Formula; Symmetry; Method; Result
S₆SnU₂; C2/m; r2SCAN+rVV10; "conventional cell volume (18 atoms) 524.2 Å³; volume per atom 29.12 Å³"
trichloroisocyanuric acid; C2/c; HSE06+D3; "conventional cell volume (Z = 4) 774.7 Å³; volume per atom 16.14 Å³"
PbSe₄Sn₂Zn; C2/m; DFT (PBEsol); "conventional cell volume 398.3 Å³; number of formula units Z 2"
Nb3VW2; P3m1; HSE06 hybrid DFT; "conventional cell volume 97.69 Å³; number of atoms in the cell 6"
HfNb; P4/nmm; r2SCAN meta-GGA; "conventional cell volume (Z = 2) 80.52 Å³; volume per atom 20.13 Å³"
Ni2TeO6; P312; r2SCAN+U; "conventional cell volume 109.2 Å³; number of atoms in the cell 9"
TaW5Nb; Fmm2; DFT (PBEsol); "conventional cell volume 451.8 Å³; number of atoms in the cell 28"
Si₂TcW₇; P4/mmm; r2SCAN meta-GGA; conventional cell volume (Z = 2) 300.0 Å³
HfTiCl8; P2; PET-MAD-S 1.6+D3(BJ) (machine-learned potential); "conventional cell volume 259.7 Å³; number of formula units Z 1; volume per atom 25.97 Å³"
Cu₂PtW; P4/mmm; PET-OMat-S (machine-learned potential); "conventional cell volume 56.42 Å³; number of atoms in the cell 4; volume per atom 14.11 Å³"
BaLaTe₂; R-3m; HSEsol+SOC; "conventional cell volume (hexagonal axes) 439.3 Å³; number of atoms in the cell 12"
Ni₃O₈Zn₂; P6₃mc; r2SCAN+U; "conventional cell volume 251.7 Å³; number of atoms in the cell 26; volume per atom 9.680 Å³"
Al₄As₂InSb₃; I-4m2; DFT-LDA; "conventional cell volume 543.3 Å³; number of atoms in the cell 20"
AlGaP₂; P3m1; DFT (PBE); conventional cell volume (4 atoms) 84.47 Å³
Ag₈N₁₆NbP₇; C2; HSE06 hybrid DFT; conventional cell volume (Z = 2) 734.7 Å³
MnCoNi2B2; Fmm2; DFT (PBEsol); "conventional cell volume 205.3 Å³; number of formula units Z 4"